Simulation summary

formula & space group & functional & remark & result \\
\hline
LiNiSb & P4/nmm & r2SCAN & - & unit cell volume (Z = 2) 102.2 Å³; volume per atom 17.03 Å³ \\
cubic nickel oxide (NiO) & Fm-3m & PBE & not the ground state & cell volume V 74.82 Å³; number of formula units Z 4 \\
orthorhombic Nb$_{4}$Mo$_{3}$Re & Pmmm & r2SCAN & - & conventional cell volume (Z = 1) 132.6 Å³ \\
orthorhombic Ag$_{7}$PbCr$_{8}$Hf$_{8}$S$_{32}$ & Fmm2 & r2SCAN & - & unit-cell volume 4652 Å³; number of formula units Z 4 \\
Pd2SnRuTe6 & R-3m & r²SCAN+rVV10 & - & conventional cell volume (hexagonal axes, Z = 3) 759.0 Å³ \\
CIPS (CIPS) & - & r²SCAN+rVV10 & - & unit-cell volume (40 atoms) 842.0 Å³ \\
cubic AuCu & Pm-3m & AM05 & - & unit cell volume 28.16 Å³; number of formula units Z 1 \\
monoclinic TiPt$_{3}$Sb$_{5}$ & P2$_{1}$ & r²SCAN+rVV10 & - & unit-cell volume (Z = 8) 1628 Å³ \\
hexagonal HfV$_{4}$C$_{3}$ & P6$_{3}$/mmc & GFN1-xTB (tight binding) & doubtful: it relaxed to a cell whose proportions differ from the given one's by over 8% & unit cell volume 172.8 Å³; number of formula units Z 2 \\
Ti2Ru3Sb & P-3m1 & r2SCAN & - & unit-cell volume 90.48 Å³; number of formula units Z 1 \\
rhombohedral AgYS$_{2}$ & R-3m & PET-MAD-S 1.6 (machine-learned potential) & - & unit cell volume (hexagonal axes, Z = 3) 258.4 Å³ \\
orthorhombic silica (SiO$_{2}$) & Ibam & PBEsol & - & unit cell volume 483.8 Å³; number of formula units Z 12 \\
trigonal ordered Ga$_{0.25}$Al$_{0.75}$Sb$_{0.25}$As$_{0.75}$ & P3m1 & r2SCAN & - & unit cell volume (8 atoms) 195.7 Å³; volume per atom 24.46 Å³ \\
KRbCrH5 & Pmmm & r2SCAN & not the ground state & volume of the conventional unit cell (8 atoms) 136.1 Å³ \\
cubic YbZn$_{13}$ & Fm-3c & r2SCAN & - & unit cell volume (112 atoms) 1724 Å³ \\
monoclinic Ca$_{2}$N$_{2}$S & C2/c & HISS & - & volume of the conventional unit cell (20 atoms) 361.4 Å³; volume per atom 18.07 Å³ \\
cubic Lu$_{2}$FeGa$_{6}$ & Fm-3m & PBE & - & conventional cell volume 641.2 Å³; number of formula units Z 4; volume per atom 17.81 Å³ \\
TiW4 & I4/m & MACE-MPA-0 (machine-learned potential) & - & cell volume V (10 atoms) 160.8 Å³; volume per atom 16.08 Å³ \\
tetragonal BaSb$_{2}$Nb$_{2}$O$_{9}$ & I4/mmm & MACE-MPA-0+D3(BJ) (machine-learned potential) & - & cell volume (28 atoms) 380.5 Å³; volume per atom 13.59 Å³ \\
orthorhombic Sr$_{2}$SnTiO$_{6}$ & Pmm2 & MACE-MPA-0 (machine-learned potential) & - & volume of the unit cell (10 atoms) 131.3 Å³ \\
In4PN3 & P-43m & PET-MAD-S 1.6 (machine-learned potential) & - & volume of the conventional unit cell 142.2 Å³; number of atoms in the cell 8 \\
rock-salt YN & Fm-3m & r2SCAN & - & cell volume (Z = 4) 117.4 Å³ \\
orthorhombic Mg$_{3}$MoP$_{4}$ & Pmn2$_{1}$ & HISS+SOC & - & volume of the unit cell (16 atoms) 375.4 Å³ \\
antiperovskite AgMn₃N & - & PBE & - & volume of the unit cell 62.10 Å³; number of formula units Z 1 \\